{"formula": "TiW(100) [bcc (100)] grown on PtS(101)", "xc": "r²SCAN+rVV10", "shortest distance across [Å]": 2.36, "interface dipole [eV]": -1.51}
{"formula": "hexagonal LaAgGa", "sg": "#187", "xc": "r²SCAN", "permittivity at 633 nm (ε1)": -4.0, "permittivity at 633 nm (ε2)": 20}
{"formula": "rhombohedral LiFeZr2O6", "sg": "#146", "xc": "r²SCAN+rVV10", "remark": "doubtful", "hole mass (harmonic mean over directions) [m_e]": 2.914}
{"formula": "tetragonal Sc3MoCo4", "sg": "#123", "xc": "r²SCAN", "density of states within about 0.2 eV of the Fermi level [states/eV per atom]": 0.421, "spin polarisation near the Fermi level [%]": 52.16, "largest spin moment on one atom [μB]": 1.534}
{"formula": "orthorhombic HfSbTe", "sg": "#71", "xc": "r²SCAN+rVV10", "electrons per atom (filled shells, Hf 5d)": 3.1, "band centre from the Fermi level (filled shells, Hf 5d) [eV]": -2.65, "electrons per atom (filled shells, Sb 5s)": 1.6, "band centre from the Fermi level (filled shells, Sb 5s) [eV]": -9.56, "electrons per atom (filled shells, Sb 5p)": 3.4, "band centre from the Fermi level (filled shells, Sb 5p) [eV]": -3.15}
{"formula": "rhombohedral ordered Hg0.2Cd0.8Se", "sg": "#160", "xc": "r²SCAN + SOC", "remark": "The undoped crystal's own electrons and holes change the coefficient by 10 μV/K or more up to 10¹⁸ per cm³ at 600 K and up to 10¹⁹ at 900 K, and the second set's often at heavier doping and lower temperature too. Those values, of which some even have their sign reversed, hang on the gap, and on giving electrons and holes the same relaxation time. r2SCAN usually makes a gap too narrow. HSE06 gives these bands a gap of 0.86 eV", "undoped conductivity over relaxation time (300 K) [×10¹⁸ per Ω m s]": 0.00033, "undoped conductivity over relaxation time (600 K) [×10¹⁸ per Ω m s]": 0.053, "undoped conductivity over relaxation time (900 K) [×10¹⁸ per Ω m s]": 0.35}
{"formula": "In2Ga5Al", "sg": "P-1", "xc": "r²SCAN", "bulk modulus [GPa]": 52}
{"formula": "chalcopyrite AgAlS2", "xc": "r²SCAN shifted to the HSE06 gap", "refractive index at 589 nm (across c)": 2.38, "refractive index at 589 nm (along c)": 2.32, "measured": "refractive index = 2.3 (chalcopyrite)"}
{"formula": "monoclinic K3Nb2S11", "sg": "#15", "xc": "r²SCAN+rVV10 shifted to the HSE06 gap", "refractive index at 589 nm (at 29° from c)": 2.49, "refractive index at 589 nm (along b)": 2.49, "refractive index at 589 nm (at 18° from a)": 2.70}
{"formula": "Al0.75Ga0.25N/AlN on AlN(10−10)", "xc": "HSE06 + SOC", "remark": "this method failed a lab check: barrier for holes", "hole barrier from the first layer into the second [eV]": 0.251}
{"formula": "RbZnSb", "sg": "P-6m2", "xc": "r²SCAN", "formation energy [eV per atom]": -0.50}
{"formula": "TaMoN2", "sg": "P-6m2", "xc": "r²SCAN", "shear modulus [GPa]": 196, "Young's modulus [GPa]": 498}